Simulation summary

| compound | space group | case | method | remark | result |
|---|---|---|---|---|---|
| monoclinic C₄H₁₁NO₄ | P2₁ | - | r2SCAN+rVV10 | - | theoretical energy band gap 5.45 eV |
| tetragonal Pt₂CoGa | P4/mmm | - | r2SCAN+SOC | - | orbital contribution to the Co magnetic moment with spins oriented along the c axis 0.099 μ_B |
| trigonal La₂SnI₂ | P3̄m1 | 2D form, layer count 1 | HSEsol | - | surface ionization potential (IP) 4.74 eV |
| La2WO6 | Pmn21 | Yb on La's site, site 2a at 0 0.04 0, in the growth that favours it most | r2SCAN with HSE06 band edges | - | defect formation energy at the valence band maximum (q = +1) -0.92 eV; defect formation energy at the valence band maximum (q = 0) -0.04 eV; defect formation energy at the valence band maximum (q = -1) 3.32 eV |
| tetragonal Sr₈Sb₅Te | I4̄ | - | r2SCAN+rVV10 | - | 11 component of the elastic stiffness tensor in Voigt notation 75.3 GPa; 12 component of the elastic stiffness tensor in Voigt notation 17.4 GPa; 13 component of the elastic stiffness tensor in Voigt notation 16.8 GPa; 33 component of the elastic stiffness tensor in Voigt notation 74.1 GPa; 44 component of the elastic stiffness tensor in Voigt notation 16.2 GPa; 66 component of the elastic stiffness tensor in Voigt notation 17.3 GPa |
| monoclinic LaHfSe₃ | C2/m | - | HSE06 | - | max abs(m) in Hf atomic spheres 0.22 μ_B |
| Be3WMo2N6 | P63cm | - | r2SCAN | - | net spin moment 0.00 μB/atom |
| ZB indium monophosphide | - | Ca_In | r2SCAN+rVV10 with HSE06 band edges | - | (0/-1) acceptor level above the valence band 0.09 eV; (0/-1) acceptor level below the conduction band 1.33 eV |
| monoclinic La₂CuPtO₆ | C2/m | - | r2SCAN | has imaginary modes; without LO-TO splitting | highest optical phonon frequency at Γ 637 cm^-1 |
| ZrTiMn4 | C2/m | - | r2SCAN | - | plasma energy ħω_p 1.71 eV; v_F,rms 1.85 ×10⁵ m/s; ρ·λ 33.2 ×10⁻¹⁶ Ω m²; minimum plasma frequency 1.32 eV; highest plasma frequency ω_p in any direction 2.05 eV; ρλ product along the best axis 24.0 ×10⁻¹⁶ Ω m² |
| tetragonal InGa₅Sn | P4/mmm | - | r2SCAN | - | mean atoms-in-molecules (AIM) charge on In 0.20 e; mean atoms-in-molecules (AIM) charge on Ga -0.06 e; mean atoms-in-molecules (AIM) charge on Sn 0.07 e |
| MnP-type nickel monosilicide | - | isolated Pt solute atom | r2SCAN | it replaces Ni | solution energy referenced to the solute chemical potential at saturation 0.16 eV; volume change of the host lattice 6.6 Å³ per solute atom |